Calculated properties

According to DFT-r2SCAN, Zn3Ta in P6_3/mmc, No. 194 has a cell volume V of 234.7 Å³ and a number of formula units Z of 4.